Computed values

r2SCAN+U, at the ground state's structure predicts that YAlO3 (yttrium monoaluminate) (Ia-3) has an estimated depth of the Ce³⁺ 5d level below the conduction band edge of 0.11 eV.